Calculated properties

crystal  symmetry  theory  result
SrCuO₂  Cmcm, No. 63  rev-vdW-DF2  unit cell volume 229.4 Å³; number of atoms in the cell 16
Ni₆In₂C  Fm3̄m, No. 225  HSEsol  unit cell volume (36 atoms) 412.0 Å³; volume per atom 11.44 Å³
Mg₂RhAg  Fm3̄m, No. 225  PBE  unit cell volume 265.1 Å³; number of formula units Z 4
MgCl2·2H2O  C2/m  rev-vdW-DF2  unit cell volume 225.5 Å³; number of atoms in the cell 18
MgVPt2  P4/mmm  r2SCAN  unit cell volume (Z = 1) 59.88 Å³
Ga₃AlP₃As  Amm2, No. 38  PBEsol  unit cell volume 332.7 Å³; number of formula units Z 2
ZrTi₂AgN  P4/mmm, No. 123  HSE06  unit cell volume (5 atoms) 76.03 Å³
SrCaSi  P42/mmc  r2SCAN  unit cell volume 203.8 Å³; number of formula units Z 2
VMoO₅  Cm, No. 8  r2SCAN+U  unit cell volume 169.7 Å³; number of formula units Z 2; volume per atom 12.12 Å³
Sc₆Se₅S  C2/m, No. 12  SevenNet-l3i5 (machine-learned potential)  unit cell volume (Z = 2) 483.8 Å³; volume per atom 20.16 Å³
Ga₂NP  R3m, No. 160  PBE  unit cell volume (hexagonal axes) 194.0 Å³; number of atoms in the cell 12
YAP (YAlO₃)  -  PBE  unit cell volume (Z = 4) 209.4 Å³
galena (PbS)  Fm3̄m, No. 225  PET-OMat-S (machine-learned potential)  unit cell volume (Z = 4) 216.3 Å³
Mg₂CdHgTe₄  I4̄, No. 82  HSE06  unit cell volume 552.4 Å³; number of atoms in the cell 16
BaSrTi₂O₆  P4/mmm, No. 123  r2SCANh  unit cell volume 122.2 Å³; number of atoms in the cell 10
Mg₄TaNbO₉  P3c1, No. 158  r2SCAN  unit cell volume (Z = 2) 321.9 Å³
chalcopyrite ZnSnAs₂  -  MS2  unit cell volume 403.4 Å³; number of atoms in the cell 16
AlOI  Pca2₁, No. 29  optB86b-vdW  unit cell volume (Z = 4) 273.4 Å³
PtCu₃Al₃  R3m, No. 160  SOGGA  unit cell volume (hexagonal axes, 21 atoms) 282.4 Å³
Y₂W₃O₁₂  P2₁3, No. 198  r2SCAN  unit cell volume (68 atoms) 1514 Å³
CaGa₂  Fd3̄m, No. 227  PET-OMat-S (machine-learned potential)  unit cell volume (24 atoms) 510.4 Å³
Tl3ReClF6  P4/mbm  r2SCAN  unit cell volume (Z = 2) 439.1 Å³
Mg2PbAs2  P-3m1  r2SCAN+rVV10  unit cell volume 121.3 Å³; number of atoms in the cell 5
Ni8IrPt2  P-1  r2SCAN  unit cell volume (11 atoms) 131.0 Å³; volume per atom 11.91 Å³